Simulation summary

## In₃PdTi₁₂ (P4/mmm)
r2SCAN results
number of electrons in occupied 5p states per In atom: 2.8
band center ε_5p − E_F of occupied In states: -2.47 eV

## Zn₃Ag₂Ba (P6/mmm)
r2SCAN results
number of electrons in occupied 5p states per Ba atom: 6.0
band center ε_5p − E_F of occupied Ba states: -13.67 eV
number of electrons in occupied 4d states per Ag atom: 9.9
band center ε_4d − E_F of occupied Ag states: -5.15 eV
number of electrons in occupied 3d states per Zn atom: 10
band center ε_3d − E_F of occupied Zn states: -7.47 eV